When a Na$_{0.5}$Ag$_{0.5}$Ta$_{0.75}$Sb$_{0.25}$O$_{3}$/KTaO$_{3}$ heterostructure, strained to KTaO$_{3}$ (001) is calculated with a dielectric-dependent hybrid+SOC, the hole barrier from the first layer into the second is 0.454 eV, the calculated first layer's gap is 3.634 eV and the calculated second layer's gap is 3.775 eV.

We ran HSE06+SOC on Hg0.4375Mg0.5625S/Al0.1875Ga0.8125P0.5625Sb0.4375 on Hg0.4375Mg0.5625S(110) and found that its hole barrier from the first layer into the second is -1.642 eV and its calculated first layer's gap is 2.231 eV.